Computed values

Task: estimate the r²SCAN+U result for NiCuLa$_{4}$O$_{8}$ (space group #12).
Answer: conventional cell volume 380.0 Å³ and number of formula units Z 2

Q: What does HSE give for Al$_{2}$Ga$_{4}$PSb$_{2}$As$_{3}$ (space group #1)?
A: The conventional cell volume (Z = 1) is 292.0 Å³.

Task: estimate the GGA-PBEsol result for SnCsBr$_{2}$I (space group #38).
Answer: conventional cell volume (10 atoms) 406.7 Å³

Q: What does GGA-PBEsol give for GaInAs$_{2}$ (space group #156)?
A: The conventional cell volume is 102.1 Å³ and the number of formula units Z is 1.

Task: estimate the PET-MAD-S 1.6 (machine-learned potential) result for InNaCs$_{2}$I$_{6}$ (space group #123).
Answer: conventional cell volume (10 atoms) 446.8 Å³ and volume per atom 44.68 Å³

Q: What does r²SCAN+U give for Fe$_{2}$Nd$_{5}$O$_{12}$ (space group #5)?
A: The conventional cell volume is 537.3 Å³ and the number of atoms in the cell is 38.

Task: estimate the r²SCAN+rVV10 result for ThNd$_{3}$ (space group #166).
Answer: conventional cell volume (hexagonal axes, 12 atoms) 406.8 Å³ and volume per atom 33.90 Å³

Task: estimate the r²SCAN result for MgLaSiB$_{3}$ (space group #123).
Answer: conventional cell volume (Z = 2) 177.5 Å³

Task: estimate the r²SCAN result for Pt$_{5}$Mn$_{2}$Ge (space group #55).
Answer: conventional cell volume 239.2 Å³ and number of atoms in the cell 16

Q: What does r²SCAN give for ZnCu$_{16}$Gd$_{7}$O$_{32}$ (space group #3)?
A: The conventional cell volume is 613.2 Å³ and the number of atoms in the cell is 56.

Q: What does GGA-PBEsol give for CdMg4Se4Te (space group Imm2)?
A: The conventional cell volume is 555.3 Å³ and the number of atoms in the cell is 20.

Task: estimate the PET-OMat-S (machine-learned potential) result for AgInS (space group #166).
Answer: conventional cell volume (hexagonal axes, 36 atoms) 930.1 Å³

Task: estimate the PBE+D3(BJ) result for HfSnS$_{4}$ (space group #164).
Answer: conventional cell volume 132.2 Å³ and number of atoms in the cell 6

Q: What does GGA-PBEsol give for MgYSi$_{4}$N$_{7}$ (space group #173)?
A: The conventional cell volume (Z = 2) is 290.7 Å³.

Q: What does GGA-PBE give for NbFeBa$_{2}$O$_{6}$ (space group #38)?
A: The conventional cell volume (Z = 2) is 277.4 Å³.

Q: What does GGA-PBEsol give for SnGeSSe (space group #26)?
A: The conventional cell volume (8 atoms) is 181.1 Å³.

Q: What does rev-vdW-DF2 give for L10 PtFe?
A: The conventional cell volume is 27.38 Å³ and the number of formula units Z is 1.

Task: estimate the HSE06+D3(BJ) result for 1T-HfSe2 (space group P-3m1).
Answer: conventional cell volume 70.21 Å³ and number of atoms in the cell 3

Q: What does rigid-ion Morse (force field) give for Ti₂CaBaO₆ (space group Cm) (remark: doubtful)?
A: The conventional cell volume is 242.3 Å³ and the number of atoms in the cell is 20.

Task: estimate the LDA result for LiGaO2 (space group I-42d).
Answer: conventional cell volume 167.0 Å³ and number of atoms in the cell 16

Q: What does r²SCAN give for Ta$_{2}$Zr$_{4}$C$_{5}$ (space group #12)?
A: The conventional cell volume is 296.0 Å³ and the number of formula units Z is 2.

Task: estimate the r²SCAN result for zinc-blende CdO.
Answer: conventional cell volume (Z = 4) 132.2 Å³

Q: What does r²SCAN+rVV10 give for zinc-blende MnN (space group #216)?
A: The conventional cell volume (8 atoms) is 75.34 Å³ and the volume per atom is 9.418 Å³.

Q: What does r²SCAN give for BaGe$_{5}$ (space group #74)?
A: The conventional cell volume is 571.7 Å³ and the number of atoms in the cell is 24.

Q: What does rev-vdW-DF2 give for GeS (space group #63)?
A: The conventional cell volume is 162.0 Å³, the number of atoms in the cell is 8 and the volume per atom is 20.25 Å³.

Q: What does r²SCAN0 give for ReWBa$_{2}$Rb$_{3}$SiO$_{12}$ (space group #2)?
A: The conventional cell volume is 815.6 Å³ and the number of formula units Z is 2.

Q: What does GGA-PBEsol give for Hf2Si3Ge5 (space group I-4m2)?
A: The conventional cell volume (20 atoms) is 474.2 Å³.

Task: estimate the r²SCAN result for WSe$_{3}$ (space group #74).
Answer: conventional cell volume 370.5 Å³ and number of formula units Z 4

Task: estimate the r²SCAN result for LiHf2Re (space group Fm-3m).
Answer: conventional cell volume 280.2 Å³ and number of atoms in the cell 16

Q: What does r²SCAN give for Sn$_{2}$ZnCdRb$_{4}$ (space group #12)?
A: The conventional cell volume is 649.4 Å³ and the number of formula units Z is 2.

Task: estimate the r²SCAN result for monticellite (MgCaSiO$_{4}$) (space group #62).
Answer: conventional cell volume (Z = 4) 339.9 Å³

Task: estimate the r²SCAN+rVV10 result for AgRb$_{3}$Se$_{4}$ (space group #71).
Answer: conventional cell volume 540.8 Å³, number of atoms in the cell 16 and volume per atom 33.80 Å³